{"formula": "La-Fe-Al compound LaFeAl", "sg": "C2/m, no. 12", "xc": "r²SCAN", "energy above hull [meV/atom]": 139, "cohesive energy [eV/atom]": 4.23, "states at Fermi level [per eV per atom]": 0.40, "unenhanced Sommerfeld coefficient [mJ/(mol K²)]": 2.82, "density [g/cm³]": 5.62}
{"formula": "Hf-Ti-Ru compound HfTi5Ru6", "sg": "Immm, no. 71", "xc": "r²SCAN", "energy above hull [meV/atom]": 20, "cohesive energy [eV/atom]": 6.45, "states at Fermi level [per eV per atom]": 0.19, "unenhanced Sommerfeld coefficient [mJ/(mol K²)]": 5.3, "density [g/cm³]": 9.55, "formation energy with spin-orbit coupling [eV/atom]": -0.824}
{"formula": "ZnMn6GeN2", "sg": "P4/mmm, no. 123", "xc": "r²SCAN", "energy above hull [meV/atom]": 0.0, "cohesive energy [eV/atom]": 3.81, "states at Fermi level [per eV per atom]": 0.36, "unenhanced Sommerfeld coefficient [mJ/(mol K²)]": 8.5, "density [g/cm³]": 6.54}
{"formula": "Bi3MnSe6 (bismuth manganese selenide)", "sg": "R3, no. 146", "xc": "r2SCAN+rVV10", "energy above hull [meV/atom]": 100, "cohesive energy [eV/atom]": 3.16, "states at Fermi level [per eV per atom]": 0.32, "unenhanced Sommerfeld coefficient [mJ/(mol K²)]": 7.5, "density [g/cm³]": 6.87, "formation energy with spin-orbit coupling [eV/atom]": -0.345}
{"formula": "Y-Mg-Pd-Ga compound Y3Mg3PdGa2", "sg": "P-62m, no. 189", "xc": "r²SCAN", "energy above hull [meV/atom]": 0.0, "cohesive energy [eV/atom]": 3.66, "states at Fermi level [per eV per atom]": 0.57, "unenhanced Sommerfeld coefficient [mJ/(mol K²)]": 11.97, "density [g/cm³]": 4.85}
{"formula": "Sc2Ru5InB2 (scandium ruthenium indium boride)", "sg": "P4/mbm, no. 127", "xc": "r²SCAN", "energy above hull [meV/atom]": 28, "cohesive energy [eV/atom]": 5.93, "states at Fermi level [per eV per atom]": 0.78, "unenhanced Sommerfeld coefficient [mJ/(mol K²)]": 18.4, "density [g/cm³]": 8.80}
{"formula": "YAg3Al", "sg": "P21/m", "xc": "r²SCAN", "energy above hull [meV/atom]": 78, "cohesive energy [eV/atom]": 3.51, "states at Fermi level [per eV per atom]": 0.39, "unenhanced Sommerfeld coefficient [mJ/(mol K²)]": 4.60, "density [g/cm³]": 7.46}
{"formula": "V2CuSe2S2", "sg": "F-43m, no. 216", "xc": "r²SCAN", "energy above hull [meV/atom]": 19, "cohesive energy [eV/atom]": 4.37, "states at Fermi level [per eV per atom]": 0.21, "unenhanced Sommerfeld coefficient [mJ/(mol K²)]": 3.50, "density [g/cm³]": 5.01}
{"formula": "Y-Cu-Au compound Y6CuAu5", "sg": "Cmmm, no. 65", "xc": "r²SCAN", "energy above hull [meV/atom]": 37, "cohesive energy [eV/atom]": 4.61, "states at Fermi level [per eV per atom]": 0.57, "unenhanced Sommerfeld coefficient [mJ/(mol K²)]": 16.2, "density [g/cm³]": 9.64, "formation energy with spin-orbit coupling [eV/atom]": -0.828}
{"formula": "Rh-Zn compound Rh2Zn5", "sg": "R-3m, no. 166", "xc": "r²SCAN", "energy above hull [meV/atom]": 49, "cohesive energy [eV/atom]": 2.97, "states at Fermi level [per eV per atom]": 0.20, "unenhanced Sommerfeld coefficient [mJ/(mol K²)]": 3.36, "density [g/cm³]": 9.23}
{"formula": "Ni9IrZn2", "sg": "P4/mmm", "xc": "r²SCAN", "energy above hull [meV/atom]": 12, "cohesive energy [eV/atom]": 4.40, "states at Fermi level [per eV per atom]": 0.78, "unenhanced Sommerfeld coefficient [mJ/(mol K²)]": 22.0, "density [g/cm³]": 10.51, "formation energy with spin-orbit coupling [eV/atom]": -0.079}
{"formula": "Mg3CrHf2N6 (magnesium chromium hafnium nitride)", "sg": "C2/m, no. 12", "xc": "r²SCAN", "energy above hull [meV/atom]": 62, "cohesive energy [eV/atom]": 5.52, "states at Fermi level [per eV per atom]": 0.27, "unenhanced Sommerfeld coefficient [mJ/(mol K²)]": 7.6, "density [g/cm³]": 7.40, "formation energy with spin-orbit coupling [eV/atom]": -1.348}
{"formula": "Ca2Co2AlC", "sg": "Immm", "xc": "r²SCAN", "energy above hull [meV/atom]": 97, "cohesive energy [eV/atom]": 4.30, "states at Fermi level [per eV per atom]": 0.49, "unenhanced Sommerfeld coefficient [mJ/(mol K²)]": 6.96, "density [g/cm³]": 3.64}
{"formula": "NiTeO2", "sg": "R-3m, no. 166", "xc": "r2SCAN+U", "energy above hull [meV/atom]": 202, "states at Fermi level [per eV per atom]": 0.17, "unenhanced Sommerfeld coefficient [mJ/(mol K²)]": 1.60, "density [g/cm³]": 6.80, "formation energy with spin-orbit coupling [eV/atom]": -0.864}
{"formula": "RhGa", "sg": "P213", "xc": "r²SCAN", "energy above hull [meV/atom]": 67, "cohesive energy [eV/atom]": 4.80, "states at Fermi level [per eV per atom]": 0.21, "unenhanced Sommerfeld coefficient [mJ/(mol K²)]": 0.98, "density [g/cm³]": 10.22}
{"formula": "La-Ag-Ga compound La3Ag3Ga", "sg": "C2/m, no. 12", "xc": "r²SCAN", "energy above hull [meV/atom]": 55, "cohesive energy [eV/atom]": 3.67, "states at Fermi level [per eV per atom]": 0.87, "unenhanced Sommerfeld coefficient [mJ/(mol K²)]": 14.35, "density [g/cm³]": 7.14}
{"formula": "Na3CeRh2Se6", "sg": "C2/m", "xc": "r²SCAN", "energy above hull [meV/atom]": 78, "cohesive energy [eV/atom]": 3.92, "states at Fermi level [per eV per atom]": 0.31, "unenhanced Sommerfeld coefficient [mJ/(mol K²)]": 8.6, "density [g/cm³]": 5.48}
{"formula": "Fe-Al compound FeAl5", "sg": "I4/mcm, no. 140", "xc": "r²SCAN", "energy above hull [meV/atom]": 53, "cohesive energy [eV/atom]": 3.87, "states at Fermi level [per eV per atom]": 0.32, "unenhanced Sommerfeld coefficient [mJ/(mol K²)]": 4.50, "density [g/cm³]": 3.37}
{"formula": "GaV4AsN2", "sg": "P-6m2, no. 187", "xc": "r²SCAN", "energy above hull [meV/atom]": 95, "cohesive energy [eV/atom]": 5.09, "states at Fermi level [per eV per atom]": 0.55, "unenhanced Sommerfeld coefficient [mJ/(mol K²)]": 10.32, "density [g/cm³]": 6.60}
{"formula": "Ag3Cd4F12 (silver cadmium fluoride)", "sg": "Im-3, no. 204", "xc": "r²SCAN", "energy above hull [meV/atom]": 58, "cohesive energy [eV/atom]": 3.21, "states at Fermi level [per eV per atom]": 0.76, "unenhanced Sommerfeld coefficient [mJ/(mol K²)]": 34.2, "density [g/cm³]": 5.55}
{"formula": "Ni-In compound NiIn2", "sg": "Fm-3m, no. 225", "xc": "r²SCAN", "energy above hull [meV/atom]": 11, "cohesive energy [eV/atom]": 3.34, "states at Fermi level [per eV per atom]": 0.43, "unenhanced Sommerfeld coefficient [mJ/(mol K²)]": 3.03, "density [g/cm³]": 8.18}
{"formula": "BaAg2P4 (barium silver phosphide)", "sg": "Fddd, no. 70", "xc": "r²SCAN", "energy above hull [meV/atom]": 34, "cohesive energy [eV/atom]": 3.51, "states at Fermi level [per eV per atom]": 0.08, "unenhanced Sommerfeld coefficient [mJ/(mol K²)]": 1.33, "density [g/cm³]": 5.17}
{"formula": "Pd-Pt-In compound Pd9PtIn2", "sg": "P4/mmm, no. 123", "xc": "r²SCAN", "energy above hull [meV/atom]": 21, "cohesive energy [eV/atom]": 4.28, "states at Fermi level [per eV per atom]": 1.00, "unenhanced Sommerfeld coefficient [mJ/(mol K²)]": 28.3, "density [g/cm³]": 12.25, "formation energy with spin-orbit coupling [eV/atom]": -0.332}
{"formula": "Sr2AgSn2", "sg": "C2/m", "xc": "r²SCAN", "energy above hull [meV/atom]": 15, "cohesive energy [eV/atom]": 3.25, "states at Fermi level [per eV per atom]": 0.37, "unenhanced Sommerfeld coefficient [mJ/(mol K²)]": 4.40, "density [g/cm³]": 5.69, "formation energy with spin-orbit coupling [eV/atom]": -0.652}
{"formula": "Nb12PdIn3", "sg": "Pmmm", "xc": "r²SCAN", "energy above hull [meV/atom]": 46, "cohesive energy [eV/atom]": 5.61, "states at Fermi level [per eV per atom]": 1.26, "unenhanced Sommerfeld coefficient [mJ/(mol K²)]": 47.5, "density [g/cm³]": 8.86}
{"formula": "K3LiOs2O9", "sg": "P63/mmc", "xc": "r²SCAN", "energy above hull [meV/atom]": 0.0, "cohesive energy [eV/atom]": 4.62, "states at Fermi level [per eV per atom]": 0.29, "unenhanced Sommerfeld coefficient [mJ/(mol K²)]": 10.2, "density [g/cm³]": 5.31, "formation energy with spin-orbit coupling [eV/atom]": -1.562}
{"formula": "Mn6Ga2C", "sg": "P4/mmm", "xc": "r²SCAN", "energy above hull [meV/atom]": 1, "cohesive energy [eV/atom]": 3.79, "states at Fermi level [per eV per atom]": 0.50, "unenhanced Sommerfeld coefficient [mJ/(mol K²)]": 10.62, "density [g/cm³]": 6.69}
{"formula": "Ta-Mn-Pt compound TaMn4Pt15", "sg": "P4/mmm, no. 123", "xc": "r²SCAN", "energy above hull [meV/atom]": 8, "cohesive energy [eV/atom]": 5.88, "states at Fermi level [per eV per atom]": 0.64, "unenhanced Sommerfeld coefficient [mJ/(mol K²)]": 30.4, "density [g/cm³]": 18.29, "formation energy with spin-orbit coupling [eV/atom]": -0.556}
{"formula": "Y2Co3Ga4", "sg": "Fmmm", "xc": "r²SCAN", "energy above hull [meV/atom]": 156, "cohesive energy [eV/atom]": 4.11, "states at Fermi level [per eV per atom]": 0.51, "unenhanced Sommerfeld coefficient [mJ/(mol K²)]": 10.80, "density [g/cm³]": 7.00}
{"formula": "ZnNb4C2P", "sg": "P-6m2, no. 187", "xc": "r²SCAN", "energy above hull [meV/atom]": 54, "cohesive energy [eV/atom]": 6.39, "states at Fermi level [per eV per atom]": 0.29, "unenhanced Sommerfeld coefficient [mJ/(mol K²)]": 5.44, "density [g/cm³]": 7.23}
{"formula": "Ti-Mn-Ir-Al compound TiMn3Ir2Al2", "sg": "P-4m2, no. 115", "xc": "r²SCAN", "energy above hull [meV/atom]": 1, "cohesive energy [eV/atom]": 5.12, "states at Fermi level [per eV per atom]": 0.50, "unenhanced Sommerfeld coefficient [mJ/(mol K²)]": 9.36, "density [g/cm³]": 9.57, "formation energy with spin-orbit coupling [eV/atom]": -0.643}
{"formula": "K3Ce2PaS6 (potassium cerium protactinium sulfide)", "sg": "C2/m, no. 12", "xc": "r2SCAN+rVV10", "energy above hull [meV/atom]": 34, "cohesive energy [eV/atom]": 5.06, "states at Fermi level [per eV per atom]": 0.54, "unenhanced Sommerfeld coefficient [mJ/(mol K²)]": 15.2, "density [g/cm³]": 4.15, "formation energy with spin-orbit coupling [eV/atom]": -1.979}